| Compound | Space group | Method | Result |
|---|---|---|---|
| La5IrAg2 | Pbam | r2SCAN | N_5d(E_F) of La in states/(eV·La atom) 1.20; N_4f(E_F) of La in states/(eV·La atom) 0.13; N_5d(E_F) of Ir in states/(eV·Ir atom) 0.17; N_4d(E_F) of Ag in states/(eV·Ag atom) 0.061 |
| Sr2ZnGa2 intermetallic | C2/m, No. 12 | r2SCAN | principal component of the electric field gradient at the zinc site 2.49 ×10²¹ V/m²; η_Q(Zn) 0.59; Zn NQCC (absolute value) 7.35 MHz; frequency of the uppermost Zn NQR line 2.08 MHz |